At the DFT (PBEsol) level, LaAg<sub>5</sub> in F-43m, #216 shows a Poisson's ratio (Voigt–Reuss–Hill average) of 0.361, an isotropic aggregate V<sub>P</sub> of 3.763 km s⁻¹, a polycrystalline shear wave velocity of 1.754 km s⁻¹ and a Debye temperature from elastic constants of 217.8 K. According to HSE12s, ZrCo<sub>3</sub>B in Pm-3m, #221 has a Poisson's ratio (Voigt–Reuss–Hill average) of 0.308, an isotropic aggregate V<sub>P</sub> of 6.813 km s⁻¹, a polycrystalline shear wave velocity of 3.591 km s⁻¹ and a Debye temperature from elastic constants of 538.4 K. According to r2SCAN meta-GGA, MnNb2Ge in Ama2 has a Poisson's ratio (Voigt–Reuss–Hill average) of 0.296, an isotropic aggregate V<sub>P</sub> of 6.174 km s⁻¹, a polycrystalline shear wave velocity of 3.321 km s⁻¹ and a Debye temperature from elastic constants of 447.1 K.